Simulation summary

With DFT (PBEsol), we obtain for Cd3ZnO4 (Pm, No. 6) (+1.8% shear strain between [001] and [010]) a lowest optical phonon frequency at Γ (imaginary shown as negative) of 46.70 cm⁻¹.